Calculated properties

Crystal	Space group	Case	Method	Remark	Result	expt.
rhombohedral Hf$_3$N	R-3c, #167	(11-20)-oriented surface, 11.0 Å film	r2SCAN+SOC	-	average DOS within approximately ±0.2 eV of the Fermi level 0.731 states/eV per atom	-
melilite-type Eu$_2$Be$_2$SiO$_7$	-	-	DFT (r2SCAN)	-	ab-plane hole mass 3.5 m0; m$_h$* (∥ c) 2.9 m0	-
monoclinic SrBiMnSbO$_6$	Pc, #7	-	r2SCAN+U	-	antiferromagnetic transition temperature 19 K; mean-field estimate of the ordering temperature 31 K; θ$_{CW}$ -64 K; bandwidth of spin-wave excitations 3.9 meV; maximum spin-wave velocity 2.5 km/s; slowest spin-wave velocity v$_{sw}$ 0.91 km/s	-
monoclinic ScHf$_4$NbSi$_4$	Pm, #6	-	DFT (r2SCAN)	-	shear modulus μ 102 GPa; Young's modulus E 249 GPa	-
trigonal Ga$_4$P$_2$AsSb	P3m1, #156	+1% uniaxial strain along [1-100]	SG4	-	volume per atom 22.7 Å^3/atom	-
cubic Laves phase LuAl2	Fd-3m	-	MS2	-	formation energy -0.51 eV/atom	-
MgZn2(AsO4)2	P21/c	N on O's site, site 4e at 0.21 0.57 0.14	r2SCAN with HSE06 band edges	further charges may be stable	E$_{ZPL}$ (hole capture, initial charge -1) 2.80 eV; reorganisation energy λ for hole capture by a centre of charge -1 1.04 eV; mean phonon energy ħω for hole capture at q = -1 60 meV; lower bound to the Huang-Rhys S factor for hole capture at a centre in charge state -1 17.3; classical barrier for nonradiative hole capture in charge state -1 0.75 eV; emission maximum assuming radiative hole capture by a center of charge -1 1.76 eV	-
monoclinic HfTiO$_4$ (hafnium titanate)	P2$_1$/c, #14	no spin	DFT (r2SCAN)	-	ρ$_{calc}$ 7.01 g/cc; E$_{coh}$ 7.27 eV/atom	HfTiO4 (Pbcn): density 7.21 g/cm³
Cd4Hg2S5Se	P3m1	-	DFT (LDA)	doubtful: it includes the strain energy of another functional's geometry	formation energy -0.49 eV/atom	-
cubic In$_3$Si$_{23}$	Pm-3n, #223	-	DFT (r2SCAN)	-	shear modulus μ 52.0 GPa; Young's modulus E 130 GPa; Poisson's ratio ν 0.25; ρ$_{calc}$ 3.11 g/cc; bulk modulus B 87.1 GPa; elastic anisotropy (universal index) 0.03	-
Pnma LaAsTe(100) on Pmc21 AlInN2(010) [wurtzite (10-10)]	-	-	r2SCAN+rVV10	-	work of interfacial separation 1.27 J/m2; shortest interatomic distance across the interface 2.45 Å; interface dipole potential -1.69 eV	-
orthorhombic BSI	Pca2$_1$, #29	-	r2SCAN+rVV10	-	ρ$_{calc}$ 4.26 g/cc; E$_{compound}$ − E$_{competing}$ phases 62 meV atom⁻¹; E$_{coh}$ 3.88 eV/atom	-
amorphous Ge$_{20}$As$_{28}$Te$_{24}$Se$_{28}$	-	-	r2SCAN with HSE06's shift	a learned potential made the glass; this method failed a lab check: Tauc gap, between like materials	computed Tauc bandgap E$_g$ 0.926 eV	-
B2 MnRh	-	-	HSEsol	-	computed E$_{gap}$ 0.00 eV	-
trigonal Co$_6$IrGe$_4$	P3m1, #156	-	DFT (PBEsol)	-	elastic tensor component C$_{13}$ 143.2 GPa; elastic tensor component C$_{33}$ 223.7 GPa; elastic tensor component C$_{44}$ 35.17 GPa; maximum spin magnetic moment on a single atom 1.438 Bohr magnetons; Poisson's ratio ν$_H$ in the Hill approximation 0.402; longitudinal sound velocity v$_l$ (polycrystalline) 4.902 km/s	-
tetragonal In$_3$Bi	I4/mmm, #139	-	r2SCAN+rVV10	-	R at λ = 450 nm 81 %; R at λ = 550 nm 78 %; R at λ = 633 nm 81 %; R at λ = 650 nm 82 %	-
monoclinic Nb$_3$WSe$_8$	Cm, #8	-	r2SCAN+rVV10	-	bandgap calculated with spin–orbit coupling (SOC) 0.00 eV	-
Mn2IrN	P-6m2	(11-20) surface, 4.0 Å film	DFT (PBEsol)	doubtful: the cell isn't fully relaxed	net magnetic moment μ 1.18 Bohr magnetons per atom	-
orthorhombic Hf$_4$CdZn	Cmmm, #65	-	DFT (r2SCAN)	-	formation energy -0.12 eV/atom	-
film of face-centered cubic Al(100) on cubic SrPd$_2$(111), coincidence cell 4	-	-	r2SCAN+rVV10	-	work of interfacial separation 2.29 J/m2; shortest interatomic distance across the interface 2.47 Å; work function of Al minus that of SrPd$_2$ 1.53 eV	-
Na2In2SiS6	Cc	neutral Na vacancy (5-fold site), 44-atom cell	r2SCAN+D3(BJ)	-	total spin magnetic moment of the cell 1 Bohr magnetons; maximum spin magnetic moment on a single atom 0.360 Bohr magnetons	-
orthorhombic Al$_2$TiO$_5$(010) contacted by tetragonal Hf$_3$Ge$_2$(110)	-	-	r2SCAN+rVV10 with HSE06 band edges	this method failed a lab check: a barrier's change between two metals on one substrate	E$_c$ − E$_F$ at the interface 0.44 eV; E$_F$ − E$_v$ at the interface 4.28 eV	-
triclinic SnSF$_2$	P1, #1	-	r2SCAN+rVV10	-	computed direct gap E$_g$^dir 0.98 eV	-
triclinic CaCoO$_3$	P-1, #2	-	r2SCAN+U	-	electron effective mass along a direction 21° from [10−1] 14 m0; electron effective mass along a direction 12° from [1−11] 25 m0; electron effective mass m* along a direction tilted 20° from the reciprocal axis b* 39 m0	-
hexagonal LaZnSi	P6$_3$/mmc, #194	-	DFT (PBEsol)	-	lowest zone-centre optic mode frequency (negative when imaginary) 102.4 cm^-1; ρ$_{ph}$(300 K) in the ab plane 42.68 μΩ·cm; phonon resistivity ρ$_{ph}$ parallel to c at T = 300 K 74.28 μΩ·cm; electron-phonon mass enhancement parameter λ 0.468; electronic mean free path ℓ at 300 K 3.425 nm	-
trigonal MnIr$_3$Ga$_2$	P-3m1, #164	(10-13)-oriented surface	DFT (r2SCAN)	-	work function φ 4.85 eV	-
tetragonal Ca$_5$Rh$_2$Sn	I4/mcm, #140	-	DFT (r2SCAN)	-	formation energy -0.52 eV/atom	-
LaGa0.25Y0.75O3/LaScO3 on BaSn0.75Ti0.25O3(001)	-	-	a dielectric-dependent hybrid+SOC	-	valence-band offset (LaGa$_{0.25}$Y$_{0.75}$O$_3$ minus LaScO$_3$) 0.041 eV; computed energy gap of LaGa$_{0.25}$Y$_{0.75}$O$_3$ 6.387 eV; computed energy gap of LaScO$_3$ 6.117 eV	-
CsRe3S4Br2	P21/c	-	r2SCAN+rVV10	-	energy above the hull (EAH) 0.0 meV atom⁻¹; E$_{coh}$ 4.96 eV/atom; ρ$_{calc}$ 6.21 g/cc; energy of formation including the spin-orbit interaction -0.928 eV/atom	-
BiNbO4	P-1	Pt substituting for Bi (7-fold site), 25% Pt	DD-RSH-CAM	-	computed occupied-unoccupied gap 2.569 eV; total spin magnetic moment of the cell 1 Bohr magnetons; maximum spin magnetic moment on a single atom 0.524 Bohr magnetons	-
monolayer WS2 on RuO2(110)	-	-	r2SCAN+rVV10	-	rigid work of separation 0.429 J/m2; interfacial spacing 2.37 Å; contact work function 5.51 eV; change in E$_{vac}$ after adding the 2D layer -0.186 eV	-
tetragonal TaPd$_6$Al	P4/mmm, #123	-	hybrid DFT (HSE06)	-	formation energy -0.75 eV/atom	-